Computed values

r²SCAN+rVV10 with HSE06 band edges run on RbTi2Br9 [P2/c], Br vacancy, site 4g at 0.29 0.4 0.45 (remark: further charges may be stable) finished: unpaired-electron count n_unp at a net charge of +1 = 0.00, unpaired-electron count n_unp at a net charge of 0 = 1
DFT (LDA) run on YRh2Zn3 [P6/mmm, hexagonal] finished: density of states within about 0.2 eV of the Fermi energy = 0.608 states/eV per atom
DFT (r2SCAN) run on Ni8P [I4/mmm] finished: shear modulus = 85.8 GPa, Young modulus = 228 GPa, Poisson ratio (ν) = 0.33, ρ = 8.87 g/cm^3, bulk modulus = 219 GPa, universal anisotropic index = 1.2
HISS run on Pb2TiNbO6 [P4/mmm], -1% biaxial strain in the (001) plane (remark: without LO-TO splitting) finished: highest-frequency Γ mode without LO–TO splitting = 611 cm-1
DFT (r2SCAN) run on LaIrCuGa2 [P4/nmm, tetragonal] finished: avg. Bader vol. (La) = 21.2 Å3, avg. Bader vol. (Ir) = 21.5 Å3, avg. Bader vol. (Cu) = 17.4 Å3, avg. Bader vol. (Ga) = 16.2 Å3
DFT (PBEsol) run on Pd3Al2 [I4/mmm, tetragonal] finished: E_form = -0.9 eV atom⁻¹
r²SCAN with spin–orbit coupling run on K2PdS2 [Immm, orthorhombic], electrons (remark: The undoped crystal's own electrons and holes change the coefficient by 10 μV/K or more up to 10¹⁸ per cm³ at 900 K, and the second set's often at heavier doping and lower temperature too. Those values hang on the gap, and on giving electrons and holes the same relaxation time. r2SCAN usually makes a gap too narrow. HSE06 gives these bands a gap of 2.24 eV) finished: S at carrier concentration 1e+18 cm⁻³ and T = 900 K = -688 uV/K, S at carrier concentration 1e+19 cm⁻³ and T = 900 K = -540 uV/K, S at carrier concentration 1e+20 cm⁻³ and T = 900 K = -343 uV/K, S at carrier concentration 1e+21 cm⁻³ and T = 900 K = -149 uV/K
DFT (r2SCAN) run on Rb2MoAs2O9 [P-1, triclinic] finished: C45 = 3.2 GPa, C46 = 2.7 GPa, C56 = 0.1 GPa
DFT (r2SCAN) run on Ti2Pt2Ag [P4/mbm, tetragonal] finished: wavelength of the reflectance dip = 420 nm, reflectivity at the bottom of the spectral dip = 41 %
HSE06 with spin–orbit coupling run on brannerite-type magnesium metavanadate [C2/m, monoclinic], holes finished: S at carrier concentration 1e+18 cm⁻³ and T = 300 K = 714 uV/K, S at carrier concentration 1e+19 cm⁻³ and T = 300 K = 515 uV/K, S at carrier concentration 1e+20 cm⁻³ and T = 300 K = 318 uV/K, S at carrier concentration 1e+21 cm⁻³ and T = 300 K = 131 uV/K
DFT (r2SCAN) run on CuAu3Zn6 [P21/m] finished: E_form = -0.2 eV atom⁻¹
hybrid DFT (HSE06) run on BaPt4P6 [C2/c, monoclinic] finished: calculated E_gap = 1.0 eV
r²SCAN+rVV10 run on Ge(111) [Fd-3m] with a Sm2O2S(0001) [P-3m1] overlayer finished: work per unit area to separate the interface into two free surfaces = 0.628 J/m2, shortest nearest-neighbour distance across the interface = 1.89 angstrom, interface dipole Δ = -2.08 eV
DFT (LDA) run on InAlPb2 [P4/mmm] finished: minimum optical phonon frequency ω_min at the Γ point (imaginary modes negative) = 39.92 cm-1
DFT (r2SCAN) run on Ta4MnNi [I422] finished: Mn-site μ_spin magnitude (incl. SOC) = 2.06 μB, total spin moment (SOC included) = 1.46 μB per formula unit
r²SCAN+rVV10 with HSE06 band edges run on La2Hf2O7(110) [Fd-3m] covered by GdGaO3(100) [Pnma] (remark: 4f levels left out) finished: valence band offset of GdGaO3 with respect to La2Hf2O7 = -0.815 eV, conduction band offset of GdGaO3 with respect to La2Hf2O7 = -0.896 eV
r²SCAN+rVV10 run on ordered La3AsTe1.5S0.5 [C2/m, monoclinic] finished: EF-referenced center of mass of the occupied As 4p partial DOS = -2.67 eV, electron occupation of the 5s subshell per tellurium atom = 1.6, EF-referenced center of mass of the occupied Te 5s partial DOS = -11.96 eV, electron occupation of the 5p subshell per tellurium atom = 4.4, EF-referenced center of mass of the occupied Te 5p partial DOS = -3.66 eV, electron occupation of the 3p subshell per sulfur atom = 4.5
r²SCAN with HSE06 band edges run on double perovskite Sr2InTaO6, lithium incorporated on the strontium sublattice finished: E_ZPL (electron capture, initial charge 0) = 4.90 eV, Franck–Condon relaxation energy on electron trapping by the 0 charge state = 1.17 eV, average phonon energy for electron capture in charge state 0 = 47 meV, lower bound on the electron–phonon coupling strength (Huang–Rhys S) for electron capture at defect charge 0 = 24.7, classical CC-diagram barrier to nonradiative electron trapping by a defect of charge 0 = 2.97 eV, emission maximum assuming radiative electron capture by a center of charge 0 = 3.73 eV
DFT (r2SCAN) run on SrMgIrZn2 [P4/mmm] finished: Ir–Zn nearest-neighbor distance = 2.43 angstrom, Mg–Ir nearest-neighbor distance = 2.44 angstrom, Sr–Mg nearest-neighbor distance = 3.44 angstrom
DFT (r2SCAN) run on TiNbVAl [F-43m, cubic] finished: unscreened Drude plasma frequency ħω_p = 3.21 eV, ħω of the lowest plasmon = 18.04 eV, solar absorptance of an opaque sample = 44 %, luminous transmittance of a 10 nm thick film = 16 %, mean imaginary part of the interband dielectric function from 800 to 2500 nm = 25
HSE06 with spin–orbit coupling run on Si0.90625Sn0.09375/Si0.8125Ge0.1875 on Si0.21875Ge0.78125(001) finished: conduction band offset of Si0.8125Ge0.1875 with respect to Si0.90625Sn0.09375 = -0.0514 eV, valence band offset of Si0.90625Sn0.09375 with respect to Si0.8125Ge0.1875 = 0.0228 eV, calculated band gap of Si0.90625Sn0.09375 = 0.691 eV, calculated band gap of Si0.8125Ge0.1875 = 0.662 eV
DFT (r2SCAN) run on SnSb2O6 [P-31m, trigonal] finished: highest LO frequency of the IR-active modes = 664 cm-1
hybrid DFT (HSE06) run on Pb4SSe2Te [R3m], +1.5% biaxial strain in the (11-20) plane finished: cell volume per atom = 30 Å³/atom
DFT (r2SCAN) run on Au2Cu2SnSb [R3m, rhombohedral] finished: density of states within about 0.2 eV of the Fermi energy = 0.343 states/eV per atom, ħω_p (directional average) = 5.523 eV, in-plane Drude plasma frequency = 5.992 eV, ωp ∥ c = 4.440 eV, direction-averaged ρλ = 14.43 10⁻¹⁶ Ω m², ρλ figure of merit for basal-plane transport = 12.66 10⁻¹⁶ Ω m²